Computed values

Meep, on r2SCAN with the gap of HSE06 run on CoRuSi2 (P2_1), gap: HSE06, wavelength: 193, period: 100, width: 30, height: 150 finished: wire-grid polarisation extinction ratio for 193 nm light = 29.1 dB, TM transmittance of the wire-grid polarizer at 193 nm = 29 %
an index that was given by hand run on Pb2ScSbO6 (R3), gap: HSE06, wavelength: 193, period: 100, width: 30, height: 150 (remark: with an index that was given by hand) finished: wire-grid polarisation extinction ratio for 193 nm light = 51.2 dB, TM transmittance of the wire-grid polarizer at 193 nm = 28 %, thin-film refractive index (n) at λ = 193 nm = 2.19, extinction coefficient κ of the film at a wavelength of 193 nm = 1.19
Meep, on r2SCAN run on La7Mg2N8 (P-3m1) finished: wire-grid polarisation extinction ratio for 193 nm light = 37.4 dB, TM transmittance of the wire-grid polarizer at 193 nm = 26 %
Meep, on r2SCAN run on Sc2Rh3Zn (P-3m1) finished: wire-grid polarisation extinction ratio for 193 nm light = 15.1 dB, TM transmittance of the wire-grid polarizer at 193 nm = 30 %